Computed values

rigid-ion Morse (force field) predicts that BaSrZr₂O₆ (R3m, no. 160) (remark: doubtful) has a cell volume (hexagonal axes) of 437.6 Å³, a number of formula units Z of 3 and a volume per atom of 14.59 Å³.
PBE+D3(BJ) gives W₂MoReS₈ (Imm2, no. 44) a cell volume of 414.7 Å³ and a number of formula units Z of 2.
r²SCAN gives ScNiZnAl (F-43m, no. 216) a cell volume of 234.0 Å³ and a number of atoms in the cell of 16.
PET-MAD-S 1.6 (machine-learned potential) gives BaAuGa₂Al (I-4m2, no. 119) a cell volume (Z = 2) of 223.9 Å³.
HSE gives InGa₂BSb₄ (R3m, no. 160) a cell volume (hexagonal axes, Z = 3) of 661.4 Å³.
r²SCAN gives Y2Sc5Cl10 (C2/m) a cell volume of 893.5 Å³ and a number of atoms in the cell of 34.
r²SCAN gives Au₂InTe (P4/mmm, no. 123) a cell volume of 94.32 Å³ and a number of atoms in the cell of 4.
r²SCAN+rVV10 gives Ga₃OCl₅ (P2₁/c, no. 14) a cell volume (36 atoms) of 937.4 Å³ and a volume per atom of 26.04 Å³.
r²SCAN gives Nb2WC3 (P-62m) a cell volume of 67.08 Å³ and a number of formula units Z of 1.
SevenNet-0 (machine-learned potential) predicts that Rh₅PtNi₄ (P3m1, no. 156) has a cell volume (Z = 1) of 133.3 Å³ and a volume per atom of 13.33 Å³.
r²SCAN gives Ta₄Rh₃ (P6/mmm, no. 191) a cell volume of 113.1 Å³ and a number of formula units Z of 1.
r²SCAN predicts that HfZr₂N₄ (Pnma, no. 62) has a cell volume of 327.0 Å³ and a number of formula units Z of 4.
r²SCAN predicts that LaPdPtIn2 (P4/nmm) has a cell volume of 228.5 Å³ and a number of atoms in the cell of 10.
r²SCAN gives Pd12PtAu3 (P4/mmm) a cell volume (Z = 1) of 247.0 Å³.
r²SCAN predicts that AlBr₂O₄(ClO₂) (P1, no. 1) has a cell volume (Z = 1) of 176.8 Å³.
rev-vdW-DF2 gives WSSe (P-3m1) a cell volume (6 atoms) of 115.3 Å³.
vdW-DF-C09 gives CaPtWO₆ (P312, no. 149) a cell volume (9 atoms) of 115.8 Å³.
r²SCAN gives BaSm₂O₄ (Pnma, no. 62) a cell volume (28 atoms) of 463.7 Å³.
r²SCAN+rVV10 predicts that Li₅LaGe₂ (R-3m, no. 166) has a cell volume (hexagonal axes, Z = 3) of 472.3 Å³.
r²SCAN gives AuInBi (P63mc) a cell volume of 160.4 Å³, a number of formula units Z of 2 and a volume per atom of 26.74 Å³.
GGA-PBEsol predicts that Nb2IrSi2 (P4/mbm) has a cell volume of 148.8 Å³ and a number of atoms in the cell of 10.
r²SCAN predicts that Zn₂MoTc₂N₆ (Cm, no. 8) has a cell volume of 225.5 Å³, a number of atoms in the cell of 22 and a volume per atom of 10.25 Å³.
GGA-PBEsol predicts that Co₂GaGe (Fm-3m, no. 225) has a cell volume of 188.5 Å³ and a number of atoms in the cell of 16.
r²SCAN gives Y2ZrP3 (I4/mmm) a cell volume (12 atoms) of 254.6 Å³.